Formula, Symmetry, Method, Result
C4Ge3Ti, P3m1, DFT (LDA), volume of the conventional unit cell 95.45 Å³; number of atoms in the cell 8
S5TaW, C2/c, mBEEF, cell volume (Z = 4) 596.3 Å³
GaPd4Pt4, I4/mmm, hybrid DFT (HSE06), unit cell volume 266.7 Å³; number of atoms in the cell 18
AlB, R-3m, r²SCAN-L, "volume of the unit cell (hexagonal axes, 12 atoms) 125.6 Å³"
Co4Mn2Pd, R3m, MACE-MPA-0 (machine-learned potential), volume of the conventional unit cell (hexagonal axes) 247.6 Å³; number of atoms in the cell 21
MoPRh, Pnma, DFT (PBEsol), unit-cell volume 160.0 Å³; number of atoms in the cell 12
FeGa2Te4, P-42m, MACE-MPA-0 (machine-learned potential), unit cell volume 218.7 Å³; number of formula units Z 1; volume per atom 31.24 Å³
Ir3Zn4, R-3m, HISS, cell volume V (hexagonal axes) 310.4 Å³; number of formula units Z 3; volume per atom 14.78 Å³